DFT results

Within r2SCAN+U, CuTi₃Sn₂(PO₄)₆ [No. 1] is found to have a 44 component of the elastic stiffness tensor in Voigt notation of 19.5 GPa, a 55 component of the elastic stiffness tensor in Voigt notation of 40.2 GPa, a 66 component of the elastic stiffness tensor in Voigt notation of 45.7 GPa, a 14 component of the elastic stiffness tensor in Voigt notation of -0.8 GPa, a 15 component of the elastic stiffness tensor in Voigt notation of 2.5 GPa and a 16 component of the elastic stiffness tensor in Voigt notation of -1.5 GPa.
Cd₄ZnSTe₄ [No. 160] was studied in r2SCAN, where its lowest optical-branch frequency at the BZ center (negative for an imaginary mode) equals 21.99 1/cm, its direction-averaged lattice contribution to the thermal conductivity at 300 K equals 3.902 W/m-K, its in-plane (⊥ c) lattice thermal conductivity at 300 K equals 4.083 W/m-K and its isotropic average of the lattice thermal conductivity tensor at 300 K in the absence of isotopic disorder equals 3.960 W/m-K.
Within r2SCAN+rVV10, Mg₂AuGaSe₄ [No. 121] is found to have a mean atomic volume of 25.0 Å³ per atom.
AgCuGa₂O₄ [No. 187] was studied in r2SCAN, where its electron effective mass m* equals 0.49 mₑ.
LaIr₃(101̄1) surface [No. 166] (a half-occupied layer of La termination above Ir) was studied in r2SCAN, where its surface energy equals 1.80 J/m².
Sr₂Ir₄GaSi₃ [No. 115] was studied in r2SCAN, where its unscreened Drude ħω_p equals 4.01 eV, its lowest bare plasma energy over all polarisations equals 2.91 eV, its energy of the lowest plasmon mode equals 17.07 eV, its plasmonic quality factor −ε_1/ε_2 at 633 nm equals 0.15, its solar absorptance of an opaque sample equals 42 % and its visible light transmittance of a 10 nm film equals 29 %.
Within r2SCAN, CsZn₂BO₃Cl₂ [No. 155] (under biaxial strain of -0.5% in the (0001) plane) is found to have a strain energy per atom of 0.351 meV/atom and an average in-plane normal stress (+ tensile, − compressive) of -0.484 GPa.
YCu₂F₆ [No. 12] was studied in r2SCAN+U, where its mean atomic volume equals 13.6 Å³ per atom.
BaSnAsO [No. 186] was studied in r2SCAN+rVV10, where its shortest Sn–O bond length equals 2.02 angstrom, its shortest Sn–As bond length equals 2.71 angstrom and its shortest Ba–O bond length equals 2.72 angstrom.
Within DD-RSH-CAM, a H interstitial in HfZrO₄ [No. 2] is found to have a trap level E_t − E_v (+1/-1) of 4.76 eV and a trap depth E_c − E_t (+1/-1) of 1.75 eV.
Within PBEsol, Rh₂Sn₆Ge [No. 59] is found to have a theoretical band gap of 0.00 eV.
Within r2SCAN with HSE06 band edges, a La monovacancy in LaSeF [No. 194] (under the most favorable growth conditions for the defect) is found to have a defect formation energy with E_F halfway between the VBM and CBM of 2.81 eV.
Ni3Rh2 [Immm] was studied in r2SCAN, where its mean atomic volume equals 12.1 Å³ per atom.
Within r2SCAN, HfTi₁₀MnB₂₄ [No. 65] (remark: the magnetic order is undecided) is found to have a maximum magnetic moment on an individual atom of 3.27 μB, a μ_0M of 0.13 T, an absolute spin polarisation at the Fermi level of 8 % and a magnetic energy difference ΔE = E_other − E_FM (lowest-energy other order) of 2 meV per magnetic atom.
C₂₂H₃₆CuN₆O₁₂ [No. 2] was studied in r2SCAN+rVV10, where its V_zz(Cu) equals -14.4 ×10²¹ V/m², its asymmetry parameter of the electric field gradient at Cu equals 0.09, its magnitude of C_Q(Cu) equals 76.8 MHz and its highest ν_NQR(Cu) equals 38.5 MHz.
Within r2SCAN+rVV10 shifted to the HSE06 gap, C6H14Cl3N2NaO8 [P-1] is found to have a refractive index in the long-wavelength limit of 1.67, a high-frequency relative permittivity of 2.79, a RI at 589 nm of 1.71, an optical birefringence (λ → ∞) of 0.211, a double refraction for 589 nm light of 0.239 and an Abbe value of 25.
MgB2O4 [Cccm] was studied in HSE06 (remark: without LO-TO splitting), where its highest optical phonon frequency at Γ equals 1292 1/cm.
Within r2SCAN+U, Cs₃Mn₂Cl₂F₅ [No. 139] is found to have a magnitude of C_Q(Cl) of 14.6 MHz and a highest ν_NQR(Cl) of 7.30 MHz.
A Cl interstitial in glassy La₀.₁₈₁₈Si₀.₁₈₁₈O₀.₆₃₆₄ (avg. over sites) was studied in HSE06 (remark: this method failed its lab check; a learned potential made the glass), where its effective correlation energy U for charge state 0 equals -0.74 eV.
Ba2Rh5Si4 [Fmmm] was studied in r2SCAN, where its V_zz(Ba) equals 16.0 ×10²¹ V/m², its asymmetry parameter of the electric field gradient at Ba equals 0.81, its magnitude of C_Q(Ba) equals 91.2 MHz, its highest ν_NQR(Ba) equals 50.4 MHz, its V_zz(Si) equals -2.82 ×10²¹ V/m² and its asymmetry parameter of the electric field gradient at Si equals 0.68.
Bi₅S₈ [No. 216] was studied in r2SCAN+rVV10, where its shortest Bi–S bond length equals 2.59 angstrom.
Within r2SCAN, Hf₂(PO₄)₂(SO₄) [No. 9] (remark: without LO-TO splitting) is found to have a highest optical phonon frequency at Γ of 1270 1/cm.
C5H5AgN2O2 [P21/c] was studied in r2SCAN+rVV10, where its exfoliation energy equals 20.9 meV/Å^2, its exfoliation energy E_exf equals 30 meV/atom, its depth of the monolayer valence band maximum below the vacuum level equals 4.78 eV and its depth of the monolayer conduction band minimum below the vacuum level equals 1.04 eV.
HfNF [No. 74] was studied in r2SCAN, where its mean atomic volume equals 15.1 Å³ per atom.
Within r2SCAN, Y₆Cu₅Al [No. 65] is found to have a 44 component of the elastic stiffness tensor in Voigt notation of 27.7 GPa, a 55 component of the elastic stiffness tensor in Voigt notation of 41.8 GPa and a 66 component of the elastic stiffness tensor in Voigt notation of 30.5 GPa.
FeSn₂V₃(PO₄)₆ [No. 1] was studied in r2SCAN+U, where its 45 component of the elastic stiffness tensor in Voigt notation equals -0.5 GPa, its 46 component of the elastic stiffness tensor in Voigt notation equals 4.8 GPa and its 56 component of the elastic stiffness tensor in Voigt notation equals 4.5 GPa.
LaCuSb [No. 187] was studied in r2SCAN, where its ε_2^inter(0.5 eV) equals 0.00, its ε_2^inter(0.75 eV) equals 0.02, its ε_2^inter(1 eV) equals 0.50, its ε_2^inter(1.25 eV) equals 8.8, its ε_2^inter(1.5 eV) equals 18 and its ε_2^inter(2 eV) equals 13.
CsBe₂SbBr₈ [No. 148] was studied in r2SCAN+rVV10, where its formation energy per atom equals -1.13 eV/atom.
C22H20B2F8N4 [P-1] was studied in r2SCAN + spin-orbit coupling, where its r2SCAN+SOC band gap equals 2.84 eV.
K₂Cr₂O₇ [No. 15] was studied in r2SCAN, where its 11 component of the elastic stiffness tensor in Voigt notation equals 47.1 GPa, its 12 component of the elastic stiffness tensor in Voigt notation equals 11.8 GPa, its 13 component of the elastic stiffness tensor in Voigt notation equals 14.0 GPa, its 22 component of the elastic stiffness tensor in Voigt notation equals 43.6 GPa, its 23 component of the elastic stiffness tensor in Voigt notation equals 12.1 GPa and its 33 component of the elastic stiffness tensor in Voigt notation equals 50.4 GPa.
Within rVV10, WB₄ [No. 194] is found to have a polycrystalline shear modulus G of 205 GPa, an isotropic modulus of elasticity E of 497 GPa, an isotropic Poisson's ratio of 0.214, an elastic constant C11 of 553 GPa, an elastic constant C12 of 112 GPa and an elastic constant C13 of 97.5 GPa.
A disordered solid solution of Mn₀.₇₅Hg₀.₂₅Se [No. 216] was studied in HSE06, where its theoretical band gap equals 1.98 eV.